Y3InS6 [#58]
functional: DFT-r2SCAN
Y-projected mean phonon frequency: 141 cm-1
In-projected mean phonon frequency: 122 cm-1
S-projected mean phonon frequency: 235 cm-1

Ga3AlN4 [#186], temperature: 300
functional: DFT-HSE06
BTE-predicted c-direction phonon thermal conductivity κph at room temperature in HSE06: 143.62 W m-1 K-1

Ti3Ni13 [#187]
functional: DFT-PBEsol
compression modulus: 217 GPa

CoCrTe4 [#10]
functional: r2SCAN+rVV10
Cr quadrupolar coupling constant CQ (absolute value): 1.32 MHz
highest ν_NQR(Cr): 0.661 MHz